Simulation summary

InK3F6 (space group I4/m, No. 87) by DFT-HSE06 → unit cell volume (Z = 2) 364.9 Å³
B4As3P (space group P-43m) by DFT-r2SCAN → unit cell volume 105.3 Å³, number of atoms in the cell 8
defect chalcopyrite zinc gallium telluride by r2SCAN+rVV10 → unit-cell volume 421.1 Å³, number of atoms in the cell 14
Cu2LiGe (space group Fm-3m, No. 225) by DFT (LDA) → conventional cell volume 189.7 Å³, number of formula units Z 4
Zr2TaN3 (space group I4/mmm, No. 139) by PET-OMat-S (machine-learned potential) → unit-cell volume (12 atoms) 140.0 Å³
LiZr2TaC2O2 (space group R-3m) by DFT-r2SCAN → unit cell volume (hexagonal axes, Z = 3) 274.8 Å³
fluorine (space group R-3m, No. 166) by HSE06+D3 (remark: doubtful: two programs disagree under rVV10) → cell volume (hexagonal axes, 6 atoms) 94.80 Å³
ZnAgPd2 (space group P4/mmm, No. 123) by DFT-r2SCAN → unit cell volume (Z = 1) 60.08 Å³
α-calcium fluoride by DFT (LDA) → volume of the conventional unit cell (Z = 4) 150.6 Å³
V3Se (space group I-42m, No. 121) by PET-MAD-S 1.6 (machine-learned potential) → cell volume 434.0 Å³, number of formula units Z 8
TiZrGeSi3 (space group C2, No. 5) by DFT-PBEsol → cell volume 185.7 Å³, number of atoms in the cell 12, volume per atom 15.48 Å³
SnSi5 (space group P3m1) by SevenNet-0 (machine-learned potential) → conventional cell volume 133.9 Å³, number of formula units Z 1
Pt2RhIr3 (space group P3m1, No. 156) by HISS → cell volume 85.56 Å³, number of atoms in the cell 6
PbMgSSe (space group R3m) by SevenNet-l3i5 (machine-learned potential) → unit-cell volume (hexagonal axes) 288.6 Å³, number of formula units Z 3
AlBN2 (space group P-6m2, No. 187) by DFT (LDA) → conventional cell volume (Z = 1) 47.25 Å³
CaInCl4 (space group C2/m) by r2SCAN+rVV10 → unit cell volume (Z = 4) 682.3 Å³
Tb5YN4 (space group R-3m) by DFT-r2SCAN → unit cell volume (hexagonal axes, 30 atoms) 560.4 Å³
IrRu2V (space group P1, No. 1) by DFT-r2SCAN → volume of the unit cell (8 atoms) 108.4 Å³
ordered Ta0.25Nb0.75S2 (space group R3m, No. 160) by HSE06+D3(BJ) → unit cell volume (hexagonal axes, 36 atoms) 655.2 Å³, volume per atom 18.20 Å³
ordered Ga0.8Al0.2P (space group R3m, No. 160) by DFT-r2SCAN → unit cell volume (hexagonal axes) 609.5 Å³, number of atoms in the cell 30
Tl4Cu3F10 (space group I4/mmm) by r2SCAN+U → unit-cell volume 513.7 Å³, number of formula units Z 2
CrLaGe3 (space group P6_3/mmc, No. 194) by MACE-MPA-0 (machine-learned potential) → conventional cell volume 191.6 Å³, number of formula units Z 2
2H graphite (carbon) by DFT (LDA) → volume of the conventional unit cell (4 atoms) 34.26 Å³
AlSc3B2N6 (space group Cm, No. 8) by DFT-PBE → volume of the conventional unit cell 304.2 Å³, number of atoms in the cell 24, volume per atom 12.67 Å³
SnNbSr2O6 (space group P4/mmm, No. 123) by DFT (LDA) → unit cell volume 128.1 Å³, number of atoms in the cell 10
ZnFr4Sb2 (space group R-3m, No. 166) by r2SCAN+SOC → unit cell volume (hexagonal axes, 21 atoms) 1162 Å³
Ba3Li4P4 (space group Immm, No. 71) by DFT-r2SCAN → unit cell volume 497.9 Å³, number of formula units Z 2
V12O29 (space group C2/m, No. 12) by r2SCAN+U → unit cell volume 997.1 Å³, number of formula units Z 2
L10 PdCo by WC → volume of the unit cell (2 atoms) 25.53 Å³
Ta2CSe2 (space group C2/m) by r2SCAN+D3(BJ) → volume of the unit cell 172.7 Å³, number of formula units Z 2
GaInAsSb (space group Cm, No. 8) by DFT-PBEsol → unit cell volume 689.6 Å³, number of formula units Z 6
Sb8Se3S9 (space group Pm, No. 6) by SevenNet-0+D3(BJ) (machine-learned potential) → conventional cell volume 473.3 Å³, number of formula units Z 1